With PBE, we obtain for HfMoN₃Ti (P3m1, No. 156) a unit cell volume of 63.00 Å³ and a number of atoms in the cell of 6.

Calculations on BN₄PSi (R3, No. 146) with PET-OMat-S (machine-learned potential) yield a conventional cell volume (hexagonal axes, 21 atoms) of 250.8 Å³ and a volume per atom of 11.94 Å³.

Calculations on CsF₁₂KOs₂ (R3̄m, No. 166) with PBEsol yield a volume of the conventional unit cell (hexagonal axes) of 816.0 Å³ and a number of formula units Z of 3.

Calculations on ordered Zn₀.₂₅Hg₀.₇₅S₀.₂₅Se₀.₂₅Te₀.₅ (Fmm2, No. 42) with Stillinger-Weber (force field) yield a volume of the conventional unit cell (64 atoms) of 1826 Å³.

With PBEsol, we obtain for ordered Mo₁.₅W₁.₅Si (R32, No. 155) a volume of the unit cell (hexagonal axes) of 348.7 Å³ and a number of atoms in the cell of 24.

Calculations on Sc₈Te (P6̄2m, No. 189) with PBEsol yield a unit cell volume of 210.7 Å³ and a number of formula units Z of 1.

With MACE-MPA-0 (machine-learned potential), we obtain for Al₆CoGe₂ (P6̄, No. 174) a volume of the unit cell of 148.4 Å³, a number of atoms in the cell of 9 and a volume per atom of 16.49 Å³.

Calculations on GaIr₂Ta (I4/mmm, No. 139) with r2SCAN yield a cell volume V (8 atoms) of 119.9 Å³ and a volume per atom of 14.98 Å³.